{"compound": "Ba3SrHf2Se6S2", "space_group": "C2", "method": "r2SCAN", "unit cell volume (28 atoms) [Å³]": 917.4}